Simulation summary

According to r2SCAN+rVV10 with HSE06 band edges, NbO2 (101) [I41/a]/Ba2OTe (001) [P4/nmm] has a valence offset (film less substrate) of 0.71 eV and a conduction offset (film less substrate) of -0.19 eV.

At the r²SCAN level, Cr5LiS8 (No. 8) shows a volume of 19 Å³/atom.